DFT results

Crystal  Symmetry  System  Theory  Result
CoPdV  C2/m, #12  -  r²SCAN  d(log moment)/d(log volume) 1.51; bulk modulus B 203 GPa
Cl<sub>6</sub>RbSrTi  Cc, #9  -  r2SCAN+U+rVV10  electron band mass 14.00 m0
B<sub>2</sub>S<sub>6</sub>Sr<sub>3</sub>  C2/c, #15  -  r²SCAN  highest lattice vibrational frequency 888 cm⁻¹; maximum longitudinal phonon frequency at the Gamma point 888 cm⁻¹; ⟨ω<sub>ph</sub>⟩ 273 cm⁻¹; Debye temperature from the first moment of the phonon density of states 525 K; maximum phonon gap width Δω<sub>max</sub> 310 cm⁻¹; zero-point energy (ZPE) 50.9 meV atom⁻¹
CsO<sub>6</sub>PuW  Imma, #74  -  r²SCAN  electron DOS effective mass 8.6 m0; effective density of states for electrons at T = 300 K 6.4e+20 per cm³; energy offset of the next same-spin conduction band 0.00 eV; hole mass 4.2 m0; m<sub>dh</sub>* 5.2 m0; N<sub>V</sub> (300 K) 3e+20 per cm³
lautite (AsCuS)  -  at T = 300 K  r²SCAN  frequency below which phonons contribute 50% of κ<sub>L</sub> 38 cm⁻¹; frequency below which phonons contribute 90% of κ<sub>L</sub> 86 cm⁻¹
IrMg<sub>7</sub>Pt<sub>2</sub>  P3m1, #156  -  r²SCAN  interband ε<sub>2</sub> at 0.5 eV 68; interband ε<sub>2</sub> at 0.75 eV 28; interband ε<sub>2</sub> at 1 eV 28; interband ε<sub>2</sub> at 1.25 eV 34; interband ε<sub>2</sub> at 1.5 eV 28; interband ε<sub>2</sub> at 2 eV 17
HfO2  Pca21  Sr on Hf's site next to a vacancy of O  HSE06  binding energy E<sub>b</sub> for Sr<sub>Hf</sub> (q = -2) + Vac<sub>O</sub> (q = +2) ⇌ (Sr<sub>Hf</sub>-Vac<sub>O</sub>) (q = 0) (positive = bound) 1.95 eV; binding energy E<sub>b</sub> for Sr<sub>Hf</sub> (q = -2) + Vac<sub>O</sub> (q = +1) ⇌ (Sr<sub>Hf</sub>-Vac<sub>O</sub>) (q = -1) (positive = bound) 1.39 eV; binding energy E<sub>b</sub> for Sr<sub>Hf</sub> (q = -2) + Vac<sub>O</sub> (q = 0) ⇌ (Sr<sub>Hf</sub>-Vac<sub>O</sub>) (q = -2) (positive = bound) 0.36 eV; binding energy E<sub>b</sub> for Sr<sub>Hf</sub> (q = -2) + Vac<sub>O</sub> (q = -2) ⇌ (Sr<sub>Hf</sub>-Vac<sub>O</sub>) (q = -4) (positive = bound) 0.07 eV
CuS<sub>3</sub>Sb  R-3, #148  S vacancy defect (Vac<sub>S</sub>)  r2SCAN+rVV10 with HSE06 band edges  (2+/+) defect level above the top of the valence band 0.45 eV; (2+/+) defect level below the bottom of the conduction band 0.42 eV; (+/0) defect level above the top of the valence band 0.54 eV; (+/0) defect level below the bottom of the conduction band 0.33 eV
NaGaCr2O8  C2/m  holes  r2SCAN + SOC  thermopower at 600 K for a doping level of 1e+18 cm⁻³ 757 μV K⁻¹; thermopower at 600 K for a doping level of 1e+19 cm⁻³ 559 μV K⁻¹; thermopower at 600 K for a doping level of 1e+20 cm⁻³ 360 μV K⁻¹; thermopower at 600 K for a doping level of 1e+21 cm⁻³ 164 μV K⁻¹
α-O<sub>5</sub>TiY<sub>2</sub> (0 0 1)  -  top layer YO, then O  r²SCAN  occupied surface-state energy relative to the VBM 0.24 eV; surface LUMO depth below the bulk conduction band minimum 0.46 eV; tensile surface stress τ averaged over in-plane directions 2.4 N/m
Zn3In2F8  C2/m  -  r2SCAN+rVV10  d<sub>NN</sub>(Zn–F) 2.01 angstrom; d<sub>NN</sub>(In–F) 2.36 angstrom
Ba2Cu2VF12  P-1  -  r2SCAN+U  E<sub>f</sub> -3.08 eV/atom